First-principles data

tetragonal FeGa5Ru4 (P4/mmm, #123) was studied in PBEsol+DMFT, where its electronic specific heat coefficient equals 46.01 mJ/(mol K²).

The (110) surface of V4MnAl (P4/mmm) (4.2 Å film) was studied in PBEsol+DMFT, where its electronic specific heat coefficient equals 37.938 mJ/(mol K²).

Within PBEsol+DMFT, orthorhombic NiSn (Pmmn, #59) is found to have an electronic specific heat coefficient of 2.030 mJ/(mol K²).

orthorhombic Co2PbSn3 (Fmm2, #42) (at 8 GPa) was studied in PBEsol+DMFT, where its electronic specific heat coefficient equals 9.150 mJ/(mol K²).

Within PBEsol+DMFT, cubic Fe2Y (Fd-3m, #227) is found to have an electronic specific heat coefficient of 43.02 mJ/(mol K²).

Within PBEsol+DMFT, cubic AlNiPdTi (F-43m, #216) is found to have an electronic specific heat coefficient of 10.012 mJ/(mol K²).

tetragonal P2Rh2Y (P4/nmm, #129) was studied in PBEsol+DMFT, where its electronic specific heat coefficient equals 6.255 mJ/(mol K²).

orthorhombic Cu3Li2Ni3 (Fmmm, #69) was studied in PBEsol+DMFT, where its electronic specific heat coefficient equals 20.944 mJ/(mol K²).

Within PBEsol+DMFT, orthorhombic GeTi (Cmmm, #65) is found to have an electronic specific heat coefficient of 2.890 mJ/(mol K²).

orthorhombic RuTa5 (Cmmm, #65) (+4.5% shear strain between [010] and [100]) was studied in PBEsol+DMFT, where its electronic specific heat coefficient equals 10.542 mJ/(mol K²).

Within PBEsol+DMFT, orthorhombic Hf2Ni3Pt3 (Pmmm, #47) is found to have an electronic specific heat coefficient of 4.664 mJ/(mol K²).

IrCo5 (P-62m) was studied in PBEsol+DMFT, where its electronic specific heat coefficient equals 66.66 mJ/(mol K²).